Calculated properties

| Formula | Space group | Case | Theory | Result |
|---|---|---|---|---|
| LiCo6P4 | P-6m2 | - | r2SCAN meta-GGA | mean Bader charge (Li) 0.88 e; mean Bader charge (Co) 0.17 e; mean Bader charge (P) -0.48 e |
| TlTiS2 | P63/mmc | temperature: 300 | self-consistent phonons (a learned potential corrected by r²SCAN, on DFT's structure as the potential relaxed it when warm) | lowest static frequency in the superlattice at 300 K by SCPH in a potential corrected to r2SCAN -18 cm⁻¹; static frequency of the softest mode that doubles the cell at 300 K by SCPH in a potential corrected to r2SCAN -14 cm⁻¹; static frequency of the lowest optical mode at Γ at 300 K by SCPH in a potential corrected to r2SCAN -18 cm⁻¹; anharmonicity σ, with zero-point motion, at 300 K by SCPH in a potential corrected to r2SCAN 0.28; anharmonicity σ, without zero-point motion, at 300 K by SCPH in a potential corrected to r2SCAN 0.28 |
| CuAu-ordered GaAlAs2 | P-4m2 | - | r2SCAN meta-GGA | mean linear thermal expansion at 300 K 5.4 ppm/K; mean linear thermal expansion from 300 to 1000 K 6.1 ppm/K; fully quasi harmonic thermal expansion at 300 K 5.6 ppm/K; mean Gruneisen parameter at 300 K 0.73; thermal pressure at 300 K 1.2 MPa/K; zero point swelling 0.40 % of volume |
| NiRuP | F-43m | - | r2SCAN meta-GGA | shear modulus 100 GPa; Young's modulus 265 GPa |